First-principles data

Calculations on BaSr2Cr3O9 (No. 1) with PBE+U yield a cell volume V of 194.8 Å³, a number of formula units Z of 1 and a volume per atom of 12.99 Å³. With r²SCAN, we obtain for MgAu2F8 (No. 14) a unit cell volume of 306.9 Å³ and a number of atoms in the cell of 22. Calculations on InCl (No. 225) with HISS yield a unit cell volume of 264.4 Å³, a number of formula units Z of 4 and a volume per atom of 33.05 Å³. Calculations on MgSn3O4 (Amm2) with r2SCAN+rVV10 yield a cell volume V (16 atoms) of 273.3 Å³ and a volume per atom of 17.08 Å³. With r²SCAN, we obtain for Rb2KAu7 (No. 156) a cell volume V of 532.0 Å³, a number of formula units Z of 2 and a volume per atom of 26.60 Å³. Calculations on Ir3Pd (No. 221) with PBE yield a unit cell volume (4 atoms) of 58.62 Å³ and a volume per atom of 14.66 Å³. Calculations on InB5N5P (No. 156) with rVV10 yield a unit cell volume of 130.1 Å³ and a number of formula units Z of 1. Calculations on MgSiN2 (No. 156) with PBE yield a cell volume V of 44.34 Å³ and a number of formula units Z of 1. Calculations on K3GaO3 (No. 12) with MACE-MPA-0+D3(BJ) (machine-learned potential) yield a unit cell volume (Z = 4) of 498.2 Å³. With r2SCAN+D3(BJ), we obtain for VMo3Se6Te2 (P3m1) a cell volume V (12 atoms) of 259.3 Å³. With r²SCAN, we obtain for La4As3Te (No. 221) a unit cell volume of 246.7 Å³ and a number of formula units Z of 1. Calculations on ZrWO5 (No. 107) with PBEsol yield a unit cell volume (Z = 2) of 273.4 Å³. Calculations on InAlP2 (No. 156) with HSE06 yield a volume of the conventional unit cell (4 atoms) of 91.70 Å³. With MACE-MPA-0 (machine-learned potential), we obtain for Ba3ZrTi2O9 (No. 99) a unit-cell volume (Z = 1) of 210.1 Å³. Calculations on MgCdSSe (No. 156) with r²SCAN yield a unit-cell volume of 206.5 Å³ and a number of atoms in the cell of 8. Calculations on AgPtCuAl (No. 47) with r²SCAN yield a volume of the conventional unit cell (4 atoms) of 57.59 Å³. With r2SCAN+rVV10, we obtain for KBe2F5 (P321) a unit cell volume (8 atoms) of 99.68 Å³. With PBEsol, we obtain for theta-CuGa2 (P4/mmm) a volume of the conventional unit cell (3 atoms) of 45.16 Å³ and a volume per atom of 15.05 Å³. Calculations on LiTl2AgF8 (No. 2) with r²SCAN yield a unit-cell volume of 165.0 Å³, a number of formula units Z of 1 and a volume per atom of 13.75 Å³. With r²SCAN, we obtain for Ta7Ni18Pd3 (No. 11) a unit-cell volume of 701.7 Å³ and a number of formula units Z of 2. Calculations on CoPd3Ge2Si2 (No. 6) with LDA yield a unit cell volume of 112.6 Å³ and a number of atoms in the cell of 8. With GFN1-xTB (tight binding), we obtain for InGa3N4 (No. 38) a unit-cell volume of 221.7 Å³ and a number of atoms in the cell of 16. Calculations on InAlGaP3 (No. 9) with GFN1-xTB (tight binding) yield a unit cell volume (24 atoms) of 553.6 Å³. With r²SCAN, we obtain for AgHgAsS3 (No. 9) a conventional cell volume (24 atoms) of 544.6 Å³. With PET-OMAD-S (machine-learned potential), we obtain for In2Si5 (R-3m) a cell volume (hexagonal axes) of 397.5 Å³ and a number of atoms in the cell of 21. With MACE-MPA-0 (machine-learned potential), we obtain for Zn4HgSeTe4 (No. 82) a conventional cell volume of 595.0 Å³, a number of atoms in the cell of 20 and a volume per atom of 29.75 Å³. With PBEsol, we obtain for Sc6CoNiIn4 (No. 139) a unit-cell volume of 466.1 Å³, a number of atoms in the cell of 24 and a volume per atom of 19.42 Å³. Calculations on MnPd (No. 123) with PBEsol (remark: not the ground state) yield a conventional cell volume of 28.84 Å³, a number of formula units Z of 1 and a volume per atom of 14.42 Å³. With vdW-DF3-opt2, we obtain for La2Ru3CoGa4 (No. 115) a volume of the conventional unit cell of 182.3 Å³ and a number of atoms in the cell of 10. Calculations on FeNiSb2 (No. 164) with r²SCAN yield a volume of the conventional unit cell (4 atoms) of 72.48 Å³. With MACE-MPA-0+D3(BJ) (machine-learned potential), we obtain for InTaO4 (No. 216) a unit cell volume (24 atoms) of 716.4 Å³. With LDA, we obtain for Zn4SSeTe2 (No. 8) a unit cell volume of 372.0 Å³ and a number of formula units Z of 2.